Task: estimate the r2SCAN+rVV10 result for PbUBr6 in C2/c.
Answer: electric field gradient (EFG) Vzz at lead nuclei 4.84 ×10²¹ V/m² and electric field gradient asymmetry η at the lead nucleus 0.09

Task: estimate the r2SCAN+U result for Ba2FeInO5 in Imma.
Answer: rms atomic displacement of barium per Cartesian direction at 298 K 0.086 angstrom, rms atomic displacement of iron per Cartesian direction at 298 K 0.070 angstrom, rms atomic displacement of indium per Cartesian direction at 298 K 0.069 angstrom and rms atomic displacement of oxygen per Cartesian direction at 298 K 0.106 angstrom

Q: What does r2SCAN+rVV10 give for I4/mmm Bi2O2Te(103) on Pm-3m BaSnO3(110)?
A: The work of separation is 1.02 J m-2, the minimum distance across the interface d_min is 2.03 angstrom and the interface dipole barrier is -0.661 eV.

Q: What does r2SCAN+rVV10 give for rhombohedral MgCN₂(112̄0) with a monoclinic Zn₂V₂O₇(111) overlayer, lattice match 2?
A: The work of separation is 0.956 J m-2, the minimum distance across the interface d_min is 2.00 angstrom and the interface dipole barrier is 1.10 eV.

Task: estimate the r2SCAN result for Sr₂MgRhZn₆ in R3̄m, rhombohedral.
Answer: average Sr Bader charge 1.35 e, average Mg Bader charge 1.36 e, average Rh Bader charge -1.23 e and average Zn Bader charge -0.47 e

Q: What does r2SCAN give for Ni₄RhPd₄ in I4/mmm, tetragonal?
A: The μ0M is 0.59 T and the DOS spin polarization at EF is -73 %.

Task: estimate the SevenNet-l3i5+D3(BJ) (machine-learned potential) result for Mg₆S₂Te₃Se in P1, triclinic.
Answer: GH 13.86 GPa, Young's modulus (Voigt–Reuss–Hill average) 37.49 GPa, Poisson's ratio (Voigt–Reuss–Hill average) 0.352, polycrystalline P-wave velocity 4.252 km s⁻¹, transverse sound velocity vt of the polycrystalline aggregate 2.030 km s⁻¹ and Debye temperature from elastic constants 224.8 K

Q: What does r2SCAN+rVV10 give for RbAtCl₄ in I4/mcm, tetragonal?
A: The E(VB) − E(VB−1) is 0.00 eV.

Task: estimate the PBEsol result for the TiVO₄ (0 1 0) surface in P2₁/m, monoclinic (5.5 Å film).
Answer: surface ionization potential 4.89 eV

Task: estimate the r2SCAN result for SnNbS₂ in P6₃/mmc, hexagonal (remark: without LO-TO splitting).
Answer: ω_max(Γ) 418 1/cm

Task: estimate the r2SCAN result for YbAuSn in Imm2, orthorhombic.
Answer: calculated band-gap energy (incl. SOC) 0.00 eV

Q: What does PET-OMat-S (machine-learned potential) give for Si7Ge9 in P3m1 (+1.6% uniaxial strain along [0001])?
A: The lowest q = 0 optical phonon frequency ν_opt (minus sign if imaginary) is 38.34 1/cm.

Q: What does r2SCAN give for Hf2Ni2Cu in Immm?
A: The CIELAB lightness L* is 78, the a* is 3, the b* is 0.00 and the CIELAB chroma is 3.

Task: estimate the linear response in r2SCAN result for SmAgBi₂ in P4/nmm, tetragonal.
Answer: r2SCAN electron-phonon coupling strength 0.39

Q: What does r2SCAN give for Ti₃PdPt₂Zn₂Al in Amm2, orthorhombic?
A: The absolute value of the spin moment μS at the Ti site (SOC included) is 0.47 μB and the total spin magnetization with SOC is 0.50 μB per formula unit.

Q: What does r2SCAN give for Cr3Si-type V₃Ge?
A: The real part ε1 of the complex permittivity for 633 nm light is 1.3 and the dielectric loss factor ε″ at 633 nm wavelength is 32.

Task: estimate the r2SCAN+D3(BJ) result for TeSe₂ in C2, monoclinic.
Answer: formation enthalpy -0.01 eV per atom

Q: What does r2SCAN+rVV10 give for Sr₂Ca₂Sb₂O in I4/mmm, tetragonal?
A: The shear modulus is 36.1 GPa, the Young's modulus E is 87.7 GPa, the transverse contraction ratio is 0.21, the density is 4.46 g/cm^3, the bulk modulus is 50.9 GPa and the Ranganathan–Ostoja-Starzewski anisotropy index is 0.25.

Task: estimate the r2SCAN+rVV10 with HSE06 band edges result for hexagonal Si₃N₄(101̄0) on cubic BaF₂(111).
Answer: ΔEv (Si₃N₄ relative to BaF₂) 2.95 eV and ΔEc (Si₃N₄ relative to BaF₂) -0.0909 eV

Q: What does r2SCAN give for Cd₃UO₆ in P2₁/c, monoclinic?
A: The calculated band gap is 2.01 eV.

Q: What does PBEsol give for ordered Zr₀.₅Ti₀.₅AsTe in Imm2, orthorhombic?
A: The DOS near EF (about ±0.4 eV) is 0.207 states/eV per atom.

Q: What does r2SCAN give for FeNi₉Ge₂ in P4/mmm, tetragonal?
A: The ρ × λ (worst axis) is 35.3 ×10⁻¹⁶ Ω m² and the current spin polarisation P is 65 %.

Task: estimate the r2SCAN result for Cu2HgO4 in I41/a.
Answer: direction-averaged coefficient of linear thermal expansion (CLTE) at 300 K 9.3 ppm/°C, mean CLTE, 300 K to 1000 K 10.5 ppm/°C, mean linear CTE at 300 K (full QHA) 9.7 ppm/°C, thermodynamic Gruneisen parameter (300 K) 1.28, thermal pressure slope αV·KT at 300 K 3.7 MPa/K and zero-point lattice expansion ΔV/V 0.68 % of volume

Q: What does r2SCAN give for Ba₂AuGa in P2₁/m, monoclinic?
A: The unscreened Drude plasma energy is 1.86 eV, the lowest bare plasma energy over all polarisations is 1.15 eV, the lowest bulk plasmon energy is 8.27 eV, the −ε1/ε2 at 633 nm is 0.15, the absorptance averaged over the solar spectrum in the opaque limit is 48 % and the visible transmittance T_vis at a film thickness of 10 nm is 38 %.